Simulation summary

SiP [#194] by HSE06 => smallest HSE06 direct gap between the first and second conduction bands near the band edge (up to 5 eV) 0.00 eV, limited conduction-band DOS effective mass from HSE06 2.26 m0
InGe3Te [R-3m], carriers: both by HSE06 => smallest HSE06 direct gap between the first and second conduction bands near the band edge (up to 5 eV) 0.33 eV, smallest eigenvalue of the HSE06 hole effective mass tensor 0.09 m0, m<sub>h</sub>* in the heaviest direction (HSE06) 0.94 m0, assured hole DOS mass m<sub>dh</sub> calculated with the HSE06 hybrid functional 0.51 m0, hole Fermi surface complexity factor (HSE06) 3.3, assured hole Fermi surface complexity factor (HSE06) 3.3
Mg<sub>4</sub>Se<sub>3</sub>S [#160] by HSE06 => smallest HSE06 direct gap between the first and second conduction bands near the band edge (up to 5 eV) 0.69 eV, limited conduction-band DOS effective mass from HSE06 1.55 m0
ZnBeO<sub>2</sub> [#122] by HSE06 => smallest HSE06 direct gap between the first and second conduction bands near the band edge (up to 5 eV) 2.76 eV
Ca3Al2O6 [I4/mmm] by HSE06 => smallest HSE06 direct gap between the first and second conduction bands near the band edge (up to 5 eV) 1.27 eV
Sr2[B(OH)4](PO4) [I-4] by HSE06 => smallest HSE06 direct gap between the first and second conduction bands near the band edge (up to 5 eV) 0.81 eV